Computed values

At the r2SCAN level, SrGe(BO3)2 in R-3 shows a bulk modulus of 132 GPa.